DFT results

Compound	Case	Functional	Orientation-averaged linear thermal expansion coefficient αL(300 K) [10⁻⁶/K]	Macroscopic Grüneisen parameter at 300 K	Isobaric heat capacity at 300 K [J/(mol K)]	Entropy at 298.15 K [J/(mol K)]	experiment
gallium antimonide (GaSb)	at a pressure of 1 GPa	PET-OMAD-S (machine-learned potential)	5.200	0.583	47.70	78.20	GaSb (F-43m) at ambient pressure: linear thermal expansion coefficient 6.7 10⁻⁶/K (300 K), Grüneisen parameter 0.75 (high-temperature value, thermal expansion), heat capacity 48.5 J/(mol K) (298.15 K), standard entropy 76.1 J/(mol K) (298 K)
oP10-chromium tetraboride (CrB4)	-	DFT-PBEsol	4.850	1.280	69.25	39.135	-